DFT results

| Formula | Space group | Method | Cell volume V [Å³] | Number of atoms in the cell |
|---|---|---|---|---|
| Nb2RuCu | P4/mmm | r²SCAN | 61.78 | 4 |